| Compound | Space group | System | Theory | Remark | Result |
|---|---|---|---|---|---|
| TiGeO4 | #14 | O-site F, lattice site 4e (0.16, 0.19, 0.36), growth environment where the defect forms most readily | r²SCAN with HSE06 band edges | further charges may be stable | formation energy with Fermi level in mid gap -0.75 eV |
| Zn3TiZr5 | #193 | - | r2SCAN | - | plasma frequency 1.15 eV; rms Fermi velocity 1.33 ×10⁵ m/s; resistivity times mean free path 55.8 ×10⁻¹⁶ Ω m²; lowest plasma frequency 0.97 eV; highest plasma frequency 1.45 eV; resistivity times mean free path along best axis 38.8 ×10⁻¹⁶ Ω m² |